DFT results

Zr₂NbCu (space group No. 123) / r²SCAN / plasma frequency 5.07 eV / rms band velocity at the Fermi level 4.30 ×10⁵ m/s / product of electrical resistivity ρ and carrier mean free path λ 8.64 ×10⁻¹⁶ Ω m² / lowest Drude plasma frequency 4.44 eV / plasma frequency along the direction where it is highest 5.36 eV / resistivity scaling figure of merit ρλ for the best axis 7.59 ×10⁻¹⁶ Ω m²
La₃Ir₂ (space group No. 148) / r²SCAN / plasma frequency 2.08 eV / rms band velocity at the Fermi level 2.32 ×10⁵ m/s / product of electrical resistivity ρ and carrier mean free path λ 29.1 ×10⁻¹⁶ Ω m² / lowest Drude plasma frequency 2.05 eV / plasma frequency along the direction where it is highest 2.10 eV / resistivity scaling figure of merit ρλ for the best axis 28.7 ×10⁻¹⁶ Ω m²
SrMo6S8 (space group R-3) / r²SCAN / plasma frequency 0.95 eV / rms band velocity at the Fermi level 1.43 ×10⁵ m/s / product of electrical resistivity ρ and carrier mean free path λ 87.6 ×10⁻¹⁶ Ω m² / lowest Drude plasma frequency 0.89 eV / plasma frequency along the direction where it is highest 1.06 eV / resistivity scaling figure of merit ρλ for the best axis 75.3 ×10⁻¹⁶ Ω m²
Sr₂La₃CuFe₄O₁₅ (space group No. 166) / r2SCAN+U / plasma frequency 1.77 eV / rms band velocity at the Fermi level 4.10 ×10⁵ m/s / product of electrical resistivity ρ and carrier mean free path λ 67.6 ×10⁻¹⁶ Ω m² / lowest Drude plasma frequency 1.66 eV / plasma frequency along the direction where it is highest 1.83 eV / resistivity scaling figure of merit ρλ for the best axis 63.4 ×10⁻¹⁶ Ω m²
Mg₂Rh₃Ir₃B₄ (space group No. 6) / r²SCAN / plasma frequency 4.06 eV / rms band velocity at the Fermi level 6.66 ×10⁵ m/s / product of electrical resistivity ρ and carrier mean free path λ 20.4 ×10⁻¹⁶ Ω m² / lowest Drude plasma frequency 3.75 eV / plasma frequency along the direction where it is highest 4.23 eV / resistivity scaling figure of merit ρλ for the best axis 18.9 ×10⁻¹⁶ Ω m²
SrBi2InO6 (space group R3) / r²SCAN / plasma frequency 0.91 eV / rms band velocity at the Fermi level 1.88 ×10⁵ m/s / product of electrical resistivity ρ and carrier mean free path λ 119 ×10⁻¹⁶ Ω m² / lowest Drude plasma frequency 0.82 eV / plasma frequency along the direction where it is highest 1.06 eV / resistivity scaling figure of merit ρλ for the best axis 96.4 ×10⁻¹⁶ Ω m²
La2Pt2Ga (space group Cmmm) / r²SCAN / plasma frequency 3.70 eV / rms band velocity at the Fermi level 4.42 ×10⁵ m/s / product of electrical resistivity ρ and carrier mean free path λ 18.1 ×10⁻¹⁶ Ω m² / lowest Drude plasma frequency 3.58 eV / plasma frequency along the direction where it is highest 3.89 eV / resistivity scaling figure of merit ρλ for the best axis 17.5 ×10⁻¹⁶ Ω m²
Zr₄PdAg (space group No. 65) / r²SCAN / plasma frequency 3.68 eV / rms band velocity at the Fermi level 5.23 ×10⁵ m/s / product of electrical resistivity ρ and carrier mean free path λ 20.8 ×10⁻¹⁶ Ω m² / lowest Drude plasma frequency 3.36 eV / plasma frequency along the direction where it is highest 3.86 eV / resistivity scaling figure of merit ρλ for the best axis 19.2 ×10⁻¹⁶ Ω m²
Ti₃As₂ (space group No. 62) / r²SCAN / plasma frequency 1.64 eV / rms band velocity at the Fermi level 1.89 ×10⁵ m/s / product of electrical resistivity ρ and carrier mean free path λ 38.9 ×10⁻¹⁶ Ω m² / lowest Drude plasma frequency 1.50 eV / plasma frequency along the direction where it is highest 1.86 eV / resistivity scaling figure of merit ρλ for the best axis 33.6 ×10⁻¹⁶ Ω m²
Ti₃TaN (space group No. 12) / r²SCAN / plasma frequency 2.12 eV / rms band velocity at the Fermi level 2.07 ×10⁵ m/s / product of electrical resistivity ρ and carrier mean free path λ 24.5 ×10⁻¹⁶ Ω m² / lowest Drude plasma frequency 1.58 eV / plasma frequency along the direction where it is highest 2.42 eV / resistivity scaling figure of merit ρλ for the best axis 19.9 ×10⁻¹⁶ Ω m²
Fe₄IrGa (space group No. 123) / r²SCAN / plasma frequency 4.78 eV / rms band velocity at the Fermi level 5.05 ×10⁵ m/s / product of electrical resistivity ρ and carrier mean free path λ 13.6 ×10⁻¹⁶ Ω m² / lowest Drude plasma frequency 4.19 eV / plasma frequency along the direction where it is highest 5.04 eV / resistivity scaling figure of merit ρλ for the best axis 12.7 ×10⁻¹⁶ Ω m²
AgAuBi (space group No. 129) / r²SCAN / plasma frequency 6.68 eV / rms band velocity at the Fermi level 9.79 ×10⁵ m/s / product of electrical resistivity ρ and carrier mean free path λ 11.2 ×10⁻¹⁶ Ω m² / lowest Drude plasma frequency 6.09 eV / plasma frequency along the direction where it is highest 6.96 eV / resistivity scaling figure of merit ρλ for the best axis 10.4 ×10⁻¹⁶ Ω m²
CuAuZn2 (space group I-4m2) / r²SCAN / plasma frequency 7.85 eV / rms band velocity at the Fermi level 12.5 ×10⁵ m/s / product of electrical resistivity ρ and carrier mean free path λ 10.4 ×10⁻¹⁶ Ω m² / lowest Drude plasma frequency 6.35 eV / plasma frequency along the direction where it is highest 8.50 eV / resistivity scaling figure of merit ρλ for the best axis 9.26 ×10⁻¹⁶ Ω m²
Hf2FeAu (space group P4/mmm) / r²SCAN / plasma frequency 4.50 eV / rms band velocity at the Fermi level 4.80 ×10⁵ m/s / product of electrical resistivity ρ and carrier mean free path λ 12.5 ×10⁻¹⁶ Ω m² / lowest Drude plasma frequency 2.75 eV / plasma frequency along the direction where it is highest 5.15 eV / resistivity scaling figure of merit ρλ for the best axis 9.74 ×10⁻¹⁶ Ω m²
ScCu₅In₇ (space group No. 44) / r²SCAN / plasma frequency 4.70 eV / rms band velocity at the Fermi level 7.45 ×10⁵ m/s / product of electrical resistivity ρ and carrier mean free path λ 17.8 ×10⁻¹⁶ Ω m² / lowest Drude plasma frequency 4.42 eV / plasma frequency along the direction where it is highest 4.89 eV / resistivity scaling figure of merit ρλ for the best axis 16.4 ×10⁻¹⁶ Ω m²
Sr₂AgGa₃ (space group No. 25) / r²SCAN / plasma frequency 3.34 eV / rms band velocity at the Fermi level 6.26 ×10⁵ m/s / product of electrical resistivity ρ and carrier mean free path λ 30.4 ×10⁻¹⁶ Ω m² / lowest Drude plasma frequency 2.18 eV / plasma frequency along the direction where it is highest 3.83 eV / resistivity scaling figure of merit ρλ for the best axis 21.5 ×10⁻¹⁶ Ω m²
YAu6Ga2 (space group C2/m) / r²SCAN / plasma frequency 5.40 eV / rms band velocity at the Fermi level 7.87 ×10⁵ m/s / product of electrical resistivity ρ and carrier mean free path λ 14.2 ×10⁻¹⁶ Ω m² / lowest Drude plasma frequency 4.96 eV / plasma frequency along the direction where it is highest 5.90 eV / resistivity scaling figure of merit ρλ for the best axis 12.1 ×10⁻¹⁶ Ω m²
Sc₂RhZn (space group No. 225) / r²SCAN / plasma frequency 5.44 eV / rms band velocity at the Fermi level 5.96 ×10⁵ m/s / product of electrical resistivity ρ and carrier mean free path λ 10.1 ×10⁻¹⁶ Ω m²
Sr₃LaAg₄ (space group No. 123) / r²SCAN / plasma frequency 4.28 eV / rms band velocity at the Fermi level 4.93 ×10⁵ m/s / product of electrical resistivity ρ and carrier mean free path λ 14.2 ×10⁻¹⁶ Ω m² / lowest Drude plasma frequency 3.86 eV / plasma frequency along the direction where it is highest 4.47 eV / resistivity scaling figure of merit ρλ for the best axis 12.7 ×10⁻¹⁶ Ω m²
V₈Mn₂Fe (space group No. 12) / r²SCAN / plasma frequency 4.33 eV / rms band velocity at the Fermi level 4.10 ×10⁵ m/s / product of electrical resistivity ρ and carrier mean free path λ 12.0 ×10⁻¹⁶ Ω m² / lowest Drude plasma frequency 4.15 eV / plasma frequency along the direction where it is highest 4.51 eV / resistivity scaling figure of merit ρλ for the best axis 11.1 ×10⁻¹⁶ Ω m²
BaY5Ag6 (space group Cmmm) / r²SCAN / plasma frequency 3.76 eV / rms band velocity at the Fermi level 4.67 ×10⁵ m/s / product of electrical resistivity ρ and carrier mean free path λ 17.2 ×10⁻¹⁶ Ω m² / lowest Drude plasma frequency 3.61 eV / plasma frequency along the direction where it is highest 4.01 eV / resistivity scaling figure of merit ρλ for the best axis 15.3 ×10⁻¹⁶ Ω m²
Hf₂AsPS₂ (space group No. 44) / r²SCAN / plasma frequency 1.73 eV / rms band velocity at the Fermi level 3.72 ×10⁵ m/s / product of electrical resistivity ρ and carrier mean free path λ 67.2 ×10⁻¹⁶ Ω m² / lowest Drude plasma frequency 0.77 eV / plasma frequency along the direction where it is highest 2.73 eV / resistivity scaling figure of merit ρλ for the best axis 28.9 ×10⁻¹⁶ Ω m²
SrCu2Al (space group P63/mmc) / r²SCAN / plasma frequency 5.66 eV / rms band velocity at the Fermi level 7.78 ×10⁵ m/s / product of electrical resistivity ρ and carrier mean free path λ 13.0 ×10⁻¹⁶ Ω m² / lowest Drude plasma frequency 2.65 eV / plasma frequency along the direction where it is highest 6.68 eV / resistivity scaling figure of merit ρλ for the best axis 9.66 ×10⁻¹⁶ Ω m²
Fe₂TaSn (space group No. 225) / r²SCAN / plasma frequency 3.57 eV / rms band velocity at the Fermi level 4.84 ×10⁵ m/s / product of electrical resistivity ρ and carrier mean free path λ 19.8 ×10⁻¹⁶ Ω m²